Calculated properties

When orthorhombic LaNi₄Pt (Cmmm, no. 65) is calculated with optB88-vdW, the net moment is 0.98 μB/formula unit.

We ran r2SCAN+rVV10 on YI2 (R3m) and found that its net moment is 0.00 μB/formula unit.

We ran r2SCAN+rVV10 on orthorhombic GaHfSbO₆ (Pca2₁, no. 29) and found that its net moment is 0.00 μB/formula unit.

When LiZn2InTe4 (I-4) is calculated with HSE06, the net moment is 0.00 μB/formula unit.

We ran r2SCAN on hexagonal Ba₃Ti₃O₆(BO₃)₂ (P6̄2m, no. 189) and found that its net moment is 0.00 μB/formula unit.

When orthorhombic CoPt₃Ni₂ (Cmmm, no. 65) is calculated with WC, the net moment is 4.27 μB/formula unit.

When hexagonal FeIr₃ (P6₃/mmc, no. 194) is calculated with LDA (remark: not the ground state), the net moment is 0.00 μB/formula unit.

When tetragonal Sr₅In₃ (I4/mcm, no. 140) is calculated with r2SCAN (remark: the magnetic order is undecided), the net moment is 0.31 μB/formula unit.